Computed values

Compound; Symmetry; Method; Result
AlCuCoHf; P3m1, #156; r²SCAN; "unit cell volume 170.6 Å³; number of atoms in the cell 12; volume per atom 14.22 Å³"
Y3As2Se; Immm, #71; r²SCAN; cell volume V (Z = 2) 292.9 Å³
Mn3MgSeSTe2; Cm, #8; GGA-PBEsol; conventional cell volume (Z = 2) 430.4 Å³
Al2Ir3Ta; P4/mmm, #123; SevenNet-0 (machine-learned potential); "unit-cell volume 86.50 Å³; number of atoms in the cell 6"
GaMgF5; C2221, #20; r²SCAN; unit cell volume (Z = 4) 306.9 Å³
GaLi4Br5; I4/m, #87; r²SCAN; "volume of the unit cell (Z = 2) 461.0 Å³; volume per atom 23.05 Å³"
CS2; Cmce, #64; rVV10; "volume of the conventional unit cell (12 atoms) 295.0 Å³; volume per atom 24.59 Å³"
Y2Fe2B2C; C2/m; r²SCAN; "volume of the conventional unit cell 186.9 Å³; number of atoms in the cell 14"
Y3SnC; Pm-3m; PET-OMat-S (machine-learned potential); "cell volume 116.7 Å³; number of formula units Z 1"
HfGeO4; I41/amd, #141; MACE-MPA-0+D3(BJ) (machine-learned potential); "cell volume (24 atoms) 280.7 Å³; volume per atom 11.69 Å³"
RhCeAs; Pnma, #62; optB88-vdW; "volume of the conventional unit cell 244.0 Å³; number of formula units Z 4"
Zn3MgTe4; P-43m, #215; GGA-PBEsol; conventional cell volume (8 atoms) 233.8 Å³
Al2Mg2Te2S3; P-3m1, #164; r2SCAN+rVV10; unit-cell volume (9 atoms) 215.9 Å³
PdAgCo4; P4/mmm, #123; mBEEF; "volume of the conventional unit cell 76.93 Å³; number of atoms in the cell 6"
TaZrSr2O6; Fm-3m, #225; GGA-PBEsol; "unit-cell volume 540.7 Å³; number of formula units Z 4"
Rh4V3Ta; I4/mmm, #139; HSE; "unit cell volume 221.2 Å³; number of atoms in the cell 16"